Simulation summary

We ran PBEsol on Li3AgCl4 (Pm-3m) (remark: doubtful) and found that its hole effective mass (harmonic mean over directions) is 0.533 m0.

When U4Tc7Si6 (Im-3m) is calculated with r2SCAN, the volumetric mass density is 10.88 g/cm3, the energy relative to competing phases is -82 meV/atom, the cohesive energy is 6.11 eV per atom and the density of states at the Fermi level is 0.49 per eV per atom.

We ran r2SCAN on DyIrSn (#189) and found that its volume per atom is 21.0 A^3/atom.

We ran r2SCAN on KNa(IO3)2 (#4) and found that its clamped-ion permittivity ε∞ computed with the r2SCAN functional is 3.09.

We ran PBE+D3 on 2H-SnS2 (P-3m1) (-3% biaxial strain in the (0001) plane) and found that its hole effective mass (harmonic mean over directions) is 0.508 m0.

We ran r2SCAN on B1 HfN (-0.8% [110] uniaxial strain) and found that its lowest optical phonon frequency at Γ (imaginary shown as negative) is 490.1 cm^-1.

We ran PBE on K2NiBi2 (Cmcm) and found that its volumetric mass density is 5.43 g/cm3, its energy relative to competing phases is 69 meV/atom, its cohesive energy is 2.54 eV per atom and its density of states at the Fermi level is 0.314 per eV per atom.

We ran LDA on Cs2AlGaS4 (#5) and found that its calculated E_gap is 3.16 eV.

When Li2ReO3 (#167) is calculated with r2SCAN, the maximum altermagnetic splitting ΔE_max is 0.23 eV, the mean altermagnetic band splitting is 0.038 eV and the energy of the lowest non-altermagnetic order relative to the lowest altermagnetic order is 82.6 meV per magnetic atom.

When SrBr2·H2O (#62) is calculated with r2SCAN+rVV10, the volumetric mass density is 3.97 g/cm3, the energy relative to competing phases is -15 meV/atom and the cohesive energy is 3.86 eV per atom.

When La2O2Br (#63) is calculated with r2SCAN+rVV10, the volumetric mass density is 5.52 g/cm3, the energy relative to competing phases is 31 meV/atom, the cohesive energy is 6.35 eV per atom and the density of states at the Fermi level is 0.16 per eV per atom.

When BaBrCl (#216) is calculated with r2SCAN+rVV10, the formation energy from the elements is -2.76 eV per atom.